{"compound": "La-Zn-Ga compound La₅ZnGa₄", "space_group": "P4/mmm", "method": "r²SCAN", "volume [Å^3/atom]": 26.8}
{"compound": "Ca6S5", "space_group": "C2/m", "method": "HSE", "volume [Å^3/atom]": 25.0}
{"compound": "Y-Ni-Ga-Al compound YNi₄GaAl₂", "space_group": "R3̄m", "method": "vdW-DF2", "volume [Å^3/atom]": 15.5}
{"compound": "Cu4NiSe4", "space_group": "I-42m", "method": "r²SCAN", "volume [Å^3/atom]": 18.7}